Calculated properties

the ZrC (100)/monolayer MoTe₂ junction was studied in r²SCAN+rVV10, where its ideal work of separation (unrelaxed) equals 0.515 J/m², its out-of-plane spacing between the 2D layer and the electrode equals 3.312 Å, its contact work function equals 4.007 eV and its vacuum-level shift ΔE_vac upon sheet adsorption equals 0.041 eV.

trigonal TlMnFeCl₆ in P312 was studied in r²SCAN+U+rVV10, where its in-plane (ab) hole effective mass equals 1.5 m0 and its mh* (∥ c) equals 1.4 m0.

orthorhombic NbF₅ in Pnma was studied in r²SCAN+rVV10, where its mh* (∥ c) equals 12 m0 and its hole mass along the b-axis equals 25 m0.

Within r²SCAN+SOC, monoclinic Cu₂SnS₃ in Cc (remark: The undoped crystal's own electrons and holes change the coefficient by 10 μV/K or more up to 10¹⁹ per cm³ at 300 K, up to 10²⁰ at 600 K and up to 10²⁰ at 900 K, and the second set's often at heavier doping and lower temperature too. Those values, of which some even have their sign reversed, hang on the gap, and on giving electrons and holes the same relaxation time. r2SCAN usually makes a gap too narrow. HSE06 gives these bands a gap of 0.57 eV) is found to have an intrinsic carrier concentration at room temperature of 3.6e+18 per cm³, an intrinsic carrier concentration at 600 K of 1.5e+19 per cm³ and an intrinsic carrier concentration at 900 K of 4.3e+19 per cm³.